DFT results

When Au₄RhSc (C2/m) is calculated with r²SCAN, the imaginary part of the dielectric constant due to interband transitions at 0.5 eV is 67, the imaginary part of the dielectric constant due to interband transitions at 0.75 eV is 64, the imaginary part of the dielectric constant due to interband transitions at 1 eV is 41, the imaginary part of the dielectric constant due to interband transitions at 1.25 eV is 27, the imaginary part of the dielectric constant due to interband transitions at 1.5 eV is 21 and the imaginary part of the dielectric constant due to interband transitions at 2 eV is 21.

We ran r²SCAN+rVV10 on Rb2HgPoS (P21/m) and found that its Rb 4p PDOS per atom integrated over occupied states is 6.0, its mean energy of the filled rubidium 4p states measured from the valence band edge is -10.83 eV, its Hg 5d PDOS per atom integrated over occupied states is 9.9, its mean energy of the filled mercury 5d states measured from the valence band edge is -6.80 eV, its Po 6p PDOS per atom integrated over occupied states is 4.9 and its mean energy of the filled polonium 6p states measured from the valence band edge is -1.44 eV.

When Pt₆CoTi (P4/mmm) is calculated with r²SCAN, the average QTAIM charge of Ti is 1.70 e, the average QTAIM charge of Co is 0.78 e and the average QTAIM charge of Pt is -0.41 e.

When Cu15InAl4 (P4/mmm) is calculated with r²SCAN, the 450 nm reflectance is 52 %, the 550 nm reflectance is 42 %, the 633 nm reflectance is 83 % and the 650 nm reflectance is 88 %.

When AuBi₃S₅ (C2/m) is calculated with r²SCAN+rVV10, the mean energy of the filled sulfur 3p states measured from the valence band edge is -3.48 eV.

We ran HSE06 with spin–orbit coupling on an AlₓGa₁₋ₓSb (x = 0.4375)/InAs heterostructure on InAs(001) and found that its conduction-band edge of InAs above that of Al₀.₄₃₇₅Ga₀.₅₆₂₅Sb is -1.253 eV, its valence-band edge of Al₀.₄₃₇₅Ga₀.₅₆₂₅Sb above that of InAs is 0.439 eV, its computed band gap of Al₀.₄₃₇₅Ga₀.₅₆₂₅Sb is 1.113 eV and its computed band gap of InAs is 0.300 eV.

When Pt₃Co₄ (I4/mmm) is calculated with r²SCAN, the V/N is 12.9 Å³/atom.

When ZnKP (P6₃/mmc) is calculated with MACE-MPA-0 (machine-learned potential), the formation enthalpy is -0.45 eV per atom.

We ran LDA on LiMgNiPb (F-43m) and found that its D(E) averaged from about 0.2 eV below to about 0.2 eV above EF is 0.350 states/eV per atom and its Fermi velocity averaged over the Fermi surface is 7.408 10⁵ m/s.

We ran r²SCAN on TiBiSbO₆ (P-31c) (at a temperature of 300 K) and found that its CV per unit volume is 2.43 MJ/(m³ K) and its size of cubic forces relative to harmonic forces in per cent for classical thermal motion is 14.

We ran r²SCAN+rVV10 on Si₀.₅₅Ge₀.₄₅O₂ glass (remark: a learned potential made the glass; the cells have voids; this method failed its lab check; its conductivities tend to be low) and found that its AF thermal conductivity at 300 K is 0.690 W/(m·K) and its thermal diffusivity a (T = 300 K) is 0.409 mm²/s.

We ran r²SCAN on Sm₅Pm₃N₈ (R-3m) and found that its formation enthalpy is -1.72 eV per atom.

We ran HSE06 on ZnCeRbSe₃ (Cmcm) and found that its computed bandgap energy is 3.03 eV.

When C6H12CuN2O4 (P21/c) is calculated with HSE06, the computed bandgap energy is 4.12 eV.

When In₃CdAsSe₄ (C222₁) is calculated with r²SCAN, of the electrons alone, at long wavelengths, the birefringence δ is 0.083 and the refractive index (RI) is 2.764.

When W₃TaSe₈ (Pmm2) (+1.6% biaxial (010) strain at constant perpendicular cell length) is calculated with optB88-vdW, the D(E) averaged from about 0.4 eV below to about 0.4 eV above EF is 0.289 states/eV per atom.

We ran r²SCAN+U+rVV10 on the (20-1) facet of vivianite (Fe₃(PO₄)₂·8H₂O) (top layer 2 H, then 2 O, 2 H, 2 O and P) and found that its local moment on the iron atoms nearest the surface is 3.40 μ_B.

When Ti₃C₂O (C2/m) is calculated with r²SCAN, the average QTAIM charge of Ti is 1.78 e, the average QTAIM charge of C is -1.95 e and the average QTAIM charge of O is -1.44 e.

We ran r²SCAN+rVV10 on C12H13N3O (P-1) and found that its stiffness matrix element C11 is 19.2 GPa, its stiffness matrix element C12 is 10.4 GPa, its stiffness matrix element C13 is 10.1 GPa, its stiffness matrix element C22 is 17.0 GPa, its stiffness matrix element C23 is 4.3 GPa and its stiffness matrix element C33 is 31.4 GPa.

We ran r²SCAN on Ga₂RuSc (Fm-3m) and found that its L* is 75, its a* is -3, its CIELAB yellow-blue coordinate b* is 2 and its CIELAB chroma C* is 4.

When Ti4Sn2CO (P-3m1) is calculated with r²SCAN, the average QTAIM atomic volume of Ti is 10.3 Å3, the average QTAIM atomic volume of Sn is 26.2 Å3, the average QTAIM atomic volume of C is 14.2 Å3 and the average QTAIM atomic volume of O is 10.2 Å3.

When Mo₅As₄ (I4/m) is calculated with r²SCAN, the ρλ along the worst axis is 38.7 ×10⁻¹⁶ Ω m².

When Mn₂ZrSi₂ (I4/mmm) is calculated with r²SCAN, the d(log moment)/d(log volume) is 1.44 and the bulk modulus of elasticity is 155 GPa.

We ran r²SCAN+U on LiMnAsO₇C (P2₁) and found that its magnitude of CQ(As) is 18.5 MHz and its highest As NQR frequency is 9.84 MHz.

When C₁₁H₁₅N₃O₄S (P-1) is calculated with r²SCAN with spin–orbit coupling, the magnitude of the valence-band spin splitting is 0.00 meV, the k-linear spin-splitting coefficient of the valence band is 0.00 eV Å, the spin splitting ΔCB is 0.00 meV and the linear spin-splitting coefficient of the conduction band is 0.00 eV Å.

When Li2TlI3 (P-4m2) (at 1 GPa) is calculated with GGA-PBEsol, the lowest optical phonon frequency at Γ (imaginary shown as negative) is 22.18 1/cm, the average ε∞ is 4.637, the orientationally averaged refractive index in the long-wavelength limit is 2.153 and the refractive index difference ne − no is -0.099.

When IBrCl₂ (P-1) is calculated with r²SCAN+rVV10, the V/N is 31.1 Å³/atom.

When NbTa₃Te₈ (R-3m) is calculated with rVV10, the formation enthalpy is -0.26 eV per atom.

When C16 copper dialuminide is calculated with r²SCAN, the superconducting gap Δ is 0.065 meV, the London penetration length is 27 nm, the SC coherence length (ξ) is 2600 nm, the electronic specific heat coefficient γ including electron-phonon enhancement is 3.1 mJ/(K² mol of formula units), the N_↑(EF) + N_↓(EF) is 0.31 per eV per atom and the ħω_p is 8.7 eV.

We ran r²SCAN on Nb₄ScC₄N (I4/mmm) and found that its shear modulus μ is 205 GPa and its Young's modulus of elasticity is 496 GPa.

When BaCsSb (P4/nmm) is calculated with PET-OMAD-S (machine-learned potential), the C44 is 1.74 GPa, the highest phonon frequency at q = 0 for the cell used in the calculation is 110.2 1/cm, the Hill-averaged Poisson ratio is 0.365, the vL (polycrystal) is 2.022 km/s, the transverse elastic wave velocity in the polycrystal is 0.931 km/s and the Debye temperature from elastic wave velocities is 84.39 K.

When neutral interstitial gold (Auᵢ) in AuPd₃Ca (Imma) (30-atom simulation cell, with respect to the elemental phases) is calculated with HSE06 (remark: doubtful: it includes the strain energy of another functional's geometry), the formation energy E_f is 0.20 eV.